DFT results

| compound | symmetry | method | result |
|---|---|---|---|
| SrCd2C3N6 | C2/m | DFT (r2SCAN) | volume of the unit cell (24 atoms) 345.9 Å³ |
| As4CaCdGe2 | P1 | DFT (PBEsol) | volume of the unit cell 582.2 Å³; number of atoms in the cell 24 |
| LaLiMg2 | Fm-3m | SevenNet-0 (machine-learned potential) | volume of the unit cell (Z = 4) 431.0 Å³ |
| CaGa2Mg2 | I4/mmm | DFT (r2SCAN) | volume of the unit cell (10 atoms) 225.2 Å³ |
| Bi4Se3Te3 | C2 | PET-OMAD-S (machine-learned potential) | volume of the unit cell 610.1 Å³; number of formula units Z 2 |
| AuInS2 | P3m1 | DFT-LDA | volume of the unit cell 93.87 Å³; number of atoms in the cell 4 |
| K3CuO2I | P21/m | DFT (r2SCAN) | volume of the unit cell 413.6 Å³; number of atoms in the cell 14 |
| GaMg2Zr2 | I4/mmm | DFT (r2SCAN) | volume of the unit cell (10 atoms) 209.8 Å³ |
| Li2TeS4 | I-42m | vdW-DF2 | volume of the unit cell 369.0 Å³; number of formula units Z 2; volume per atom 26.35 Å³ |
| elpasolite AlH6K2Li | - | PET-OMat-S (machine-learned potential) | volume of the unit cell (40 atoms) 478.1 Å³; volume per atom 11.95 Å³ |
| KSrSiTe3 | Cmce | DFT (r2SCAN) | volume of the unit cell (48 atoms) 1824 Å³; volume per atom 38.01 Å³ |
| Nb5Te4 | I4/m | DFT (r2SCAN) | volume of the unit cell 399.4 Å³; number of formula units Z 2 |